DFT-LDA gives GaSb [No. 12] a volume of the unit cell (8 atoms) of 224.2 Å³.
r²SCAN gives Ag3AuGa4Mg4Zr2 [No. 6] a cell volume V of 266.6 Å³, a number of formula units Z of 1 and a volume per atom of 19.04 Å³.
PET-OMat-S (machine-learned potential) predicts that bcc Li has a conventional cell volume (2 atoms) of 40.31 Å³.
GGA-PBEsol gives Bi2Hf2PdRu [No. 122] a unit cell volume of 516.9 Å³, a number of formula units Z of 4 and a volume per atom of 21.54 Å³.
r2SCAN+rVV10 gives BiO8V2Y [No. 82] a volume of the unit cell of 291.1 Å³, a number of atoms in the cell of 24 and a volume per atom of 12.13 Å³.
GGA-PBEsol predicts that Ga2S3 [No. 8] has a volume of the unit cell (20 atoms) of 470.7 Å³.
GGA-PBEsol gives antiperovskite CInSc3 [No. 221] a volume of the unit cell of 91.08 Å³ and a number of atoms in the cell of 5.
GGA-PBE gives 4H-Si [No. 194] a conventional cell volume of 164.0 Å³ and a number of atoms in the cell of 8.
r²SCAN predicts that Cl4GaINa4 [No. 12] has a unit cell volume (20 atoms) of 510.8 Å³ and a volume per atom of 25.54 Å³.
GGA-PBEsol gives Ag8In2PbSb4Sn [No. 65] a unit cell volume (32 atoms) of 718.1 Å³.
EAM (force field) predicts that CoFe6NiPd8 [No. 65] has a cell volume V (Z = 2) of 425.8 Å³.
r2SCAN+rVV10 gives Zr3TaTe8 [R-3m] a unit cell volume (hexagonal axes, 36 atoms) of 1106 Å³.
CHGNet 0.3.0 (machine-learned potential) predicts that α-OTi [No. 12] has a cell volume V (Z = 10) of 220.3 Å³ and a volume per atom of 11.01 Å³.
r2SCANh predicts that SrV3O7 [Pmmn] has a unit cell volume (22 atoms) of 296.8 Å³.
PET-MAD-S 1.6 (machine-learned potential) gives CaClNSr [No. 160] a unit cell volume (hexagonal axes) of 252.7 Å³ and a number of atoms in the cell of 12.
PET-OMat-S (machine-learned potential) gives BeHgMnSe3 [No. 44] (remark: not the ground state) a unit-cell volume of 288.7 Å³ and a number of formula units Z of 2.